Computed values

compound & space group & theory & result \\
\hline
C16H36N4NiO4P2S4 & P-1 & r2SCAN+rVV10 & electrons per atom (filled shells, C 2p) 2.9; band centre from the valence band top (filled shells, C 2p) -5.61 eV; electrons per atom (filled shells, P 3p) 1.3; band centre from the valence band top (filled shells, P 3p) -7.21 eV; electrons per atom (filled shells, O 2p) 4.5; band centre from the valence band top (filled shells, O 2p) -5.37 eV \\
tetragonal TlCrBr2F & No. 123 & r2SCAN+U+rVV10 & electrons per atom (filled shells, Br 4p) 5.4; band centre from the Fermi level (filled shells, Br 4p) -4.01 eV; electrons per atom (filled shells, F 2p) 5.7; band centre from the Fermi level (filled shells, F 2p) -6.69 eV \\
Ba2Pd3AgGe4 & P-4m2 & r2SCAN & electrons per atom (filled shells, Ba 5p) 6.0; band centre from the Fermi level (filled shells, Ba 5p) -13.18 eV; electrons per atom (filled shells, Pd 4d) 9.3; band centre from the Fermi level (filled shells, Pd 4d) -3.23 eV; electrons per atom (filled shells, Ag 4d) 9.7; band centre from the Fermi level (filled shells, Ag 4d) -5.24 eV \\
tetragonal YPu4O10 & No. 87 & r2SCAN+U & electrons per atom (filled shells, Y 4d) 1.1; band centre from the Fermi level (filled shells, Y 4d) -3.56 eV; electrons per atom (filled shells, Pu 6d) 1.3; band centre from the Fermi level (filled shells, Pu 6d) -4.05 eV; electrons per atom (filled shells, Pu 5f) 4.7; band centre from the Fermi level (filled shells, Pu 5f) -1.78 eV \\